SrSbS3 [C2/m] by r2SCAN+rVV10 shifted to the HSE06 gap → calculated E_onset − Eg 0.10 eV, direct absorption edge (α = 10 μm⁻¹) 1.07 eV, linear absorption coefficient (direct transitions, 589 nm) 28 per μm, limiting efficiency of a 0.5-micrometre-thick solar cell based on the direct absorption spectrum 27.6 %
Na2MnNpCl8 (sodium manganese neptunium chloride) [P2/m] by r2SCAN+U+rVV10 shifted to the HSE06 gap → calculated E_onset − Eg 0.32 eV, direct absorption edge (α = 10 μm⁻¹) 5.16 eV, linear absorption coefficient (direct transitions, 589 nm) 0.00 per μm, limiting efficiency of a 0.5-micrometre-thick solar cell based on the direct absorption spectrum 6.6 %